Calculated properties

TiTeS [P3m1, #156]
functional: r²SCAN+D4, from the optical spectrum
plasma frequency of the conduction electrons: 1.57 eV

La$_{3}$CaTe$_{4}$ [Pm$\bar{3}$m, #221]
functional: r²SCAN+rVV10, from the optical spectrum
plasma frequency of the conduction electrons: 4.39 eV